Calculated properties

With GGA-PBEsol, we obtain for BaOsF6 (barium osmium fluoride) (space group #166) a minimum optical phonon frequency ω_min at the Γ point (imaginary modes negative) of -28.60 1/cm.
Calculations on W3MoSe8 (space group P-6m2) (-2.4% biaxial strain in the (0001) plane) with rVV10 yield a minimum optical phonon frequency ω_min at the Γ point (imaginary modes negative) of 14.91 1/cm.